First-principles data

ZnSrO<sub>2</sub> (Pnma, orthorhombic) by r²SCAN => computed Kane energy at the minimum direct band gap 1.69 eV
danburite (CaSi<sub>2</sub>B<sub>2</sub>O<sub>8</sub>) by PBE0 => computed minimum direct band gap 8.41 eV, crystal density 2.98 g/cm³; vs observed: density 3 g/cm³ (danburite, 298 K)
Ti<sub>2</sub>Mg<sub>2</sub>C (R-3m, rhombohedral) by r²SCAN => mean atomic volume 16.7 Å3/atom
NbTi<sub>2</sub>Zr<sub>4</sub>N<sub>7</sub> (R-3m, rhombohedral), -1% biaxial strain in the (0001) plane by MACE-MPA-0 (machine-learned potential) => E<sub>strained</sub> − E<sub>unstrained</sub> 2.724 meV/atom, mean biaxial stress (tension positive) -3.899 GPa
ScLiTeSe (P3m1, trigonal) by r2SCAN+rVV10 => computed bandgap energy 1.30 eV
ordered Sr<sub>0.5</sub>Ca<sub>0.5</sub>TiO<sub>3</sub> (Pmc2<sub>1</sub>, orthorhombic) by at 0 K, r2SCAN+rVV10 => maximum r<sub>ij</sub>^S 64.09 pm/V, constant-strain EO figure of merit n³r in the most favorable direction 820.0 pm/V, highest ratio of constant-strain n³r to relative permittivity along the field 7.28 pm/V
HfCl4 (P2/c), +2% uniaxial strain along [100] by PBE+D3(BJ) => low-frequency dielectric constant 5.6
ordered Sc<sub>0.25</sub>Ga<sub>0.25</sub>Al<sub>0.5</sub>N (Pm, monoclinic) by GGA-PBEsol => CBM effective mass 0.28 mₑ
alpha-LiAlO2 (R-3m), at 1.5 GPa by GGA-PBEsol => volume strain ε<sub>V</sub> -1.025 %
HgCd<sub>2</sub>SeTe<sub>2</sub> (I-4m2, tetragonal) by GGA-PBEsol => lowest ω<sub>opt</sub>(Γ) (< 0 if imaginary) 24.64 cm⁻¹
BaMgH4 (Cmcm), element: H, temperature: 600, vacancies: 2 by PET-MAD, by classical dynamics (remark: the mean slope of a curved Arrhenius plot) => E<sub>a</sub> for H diffusion (2% H-site vacancies, uMLIP-MD) 0.33 eV
Fe<sub>4</sub>Cu<sub>3</sub>TbO<sub>12</sub> (Im-3, cubic) by r2SCAN+U => formation enthalpy -1.62 eV atom⁻¹
FeCl3 (R-3c) by r2SCAN+rVV10 => computed bandgap energy 1.29 eV
TlSr (Pm-3m, cubic) by GGA-PBEsol (remark: without LO-TO splitting) => highest-frequency Γ mode without LO–TO splitting 93 cm⁻¹
CoWP (Pnma, orthorhombic), compare: mixture by DFT-LDA => computed E<sub>g</sub> (LDA) 0.00 eV
PbSO3 (R3m) by r2SCAN+rVV10 => magnetic moment per atom 0.00 μ_B/atom